V2WMoSi4 [No. 25]
functional: TPSS
unit cell volume: 110.3 Å³
number of formula units Z: 1
volume per atom: 13.79 Å³

ScCuSi [P63/mmc]
functional: SevenNet-0 (machine-learned potential)
unit cell volume: 95.76 Å³
number of atoms in the cell: 6

Co2PdAl3 [P4/mmm]
functional: PBEsol
unit cell volume (Z = 1): 73.29 Å³
volume per atom: 12.21 Å³

fcc Al
functional: PBE
unit cell volume: 65.57 Å³
number of atoms in the cell: 4
volume per atom: 16.39 Å³

Ti3V3Pd2 [No. 25]
functional: r2SCAN
unit cell volume: 119.0 Å³
number of formula units Z: 1

Cs2InScS4 [P-3m1]
functional: r2SCAN
unit cell volume: 211.5 Å³
number of atoms in the cell: 8

B3AlP2As2 [No. 160]
functional: r2SCAN
unit cell volume (hexagonal axes, Z = 3): 352.1 Å³

RhPt5 [No. 12]
functional: PET-OMat-S (machine-learned potential)
unit cell volume: 184.3 Å³
number of atoms in the cell: 12
volume per atom: 15.36 Å³

ErCo2Zn2 [No. 129]
functional: PBE
unit cell volume: 158.0 Å³
number of formula units Z: 2

Ga5Ge [No. 65]
functional: SevenNet-0 (machine-learned potential)
unit cell volume: 231.0 Å³
number of formula units Z: 2

PbMg7Zn4O12 [No. 156]
functional: r2SCANh
unit cell volume: 243.8 Å³
number of atoms in the cell: 24

Y4InN5 [No. 166]
functional: r2SCAN
unit cell volume (hexagonal axes): 426.9 Å³
number of formula units Z: 3
volume per atom: 14.23 Å³

MgRh2CoC [No. 123]
functional: MS-B86bl
unit cell volume: 61.93 Å³
number of formula units Z: 1
volume per atom: 12.39 Å³

V2RhPt [No. 123]
functional: HSE06
unit cell volume (4 atoms): 53.94 Å³

HfGeO4 [No. 115]
functional: r2SCAN
unit cell volume (6 atoms): 62.69 Å³
volume per atom: 10.45 Å³

SnAl2HfO6 [P4/mmm]
functional: r2SCAN
unit cell volume (Z = 1): 100.2 Å³
volume per atom: 10.02 Å³

Rb4LiSn8TeBr3Cl16 [P1]
functional: HSEsol
unit cell volume (33 atoms): 1007 Å³

(NH4)3MgZn4In2F15 [No. 5]
functional: r2SCAN
unit cell volume (Z = 2): 686.0 Å³

Hg5S4Te [No. 119]
functional: PBEsol
unit cell volume: 540.9 Å³
number of formula units Z: 2
volume per atom: 27.04 Å³

B1 AlSb
functional: r2SCAN
unit cell volume: 187.7 Å³
number of formula units Z: 4

LaInTeSe [No. 160]
functional: PBEsol
unit cell volume (hexagonal axes, 12 atoms): 392.6 Å³

Au6Sb3TeSe2 [Cm]
functional: PBEsol
unit cell volume: 527.9 Å³
number of atoms in the cell: 24
volume per atom: 22.00 Å³

Mg6Pt [No. 63]
functional: r2SCAN
unit cell volume (28 atoms): 572.0 Å³

Ta2ZrMoP4 [No. 156]
functional: r2SCAN+SOC
unit cell volume (Z = 1): 128.8 Å³
volume per atom: 16.10 Å³

CaMg5Y4 [P4/mmm]
functional: PBEsol
unit cell volume: 272.5 Å³
number of atoms in the cell: 10

Au4Ag4Ge [No. 139]
functional: r2SCAN+SOC
unit cell volume: 311.8 Å³
number of formula units Z: 2

Ni2Co5Ru3 [No. 38]
functional: PBEsol
unit cell volume (Z = 2): 224.3 Å³

Sc3Ru2Ga [No. 123]
functional: PET-MAD-S 1.6 (machine-learned potential)
unit cell volume (6 atoms): 102.4 Å³

Ti3Mo5 [No. 123]
functional: PBEsol
unit cell volume: 122.4 Å³
number of formula units Z: 1
volume per atom: 15.30 Å³

Ruddlesden-Popper Sr2IrO4
functional: r2SCAN
unit cell volume (56 atoms): 777.3 Å³

rock-salt SnTe
functional: LDA
unit cell volume: 241.0 Å³
number of atoms in the cell: 8

V2O2(SO4)3 [No. 5]
functional: r2SCAN+U+rVV10
unit cell volume (Z = 2): 495.9 Å³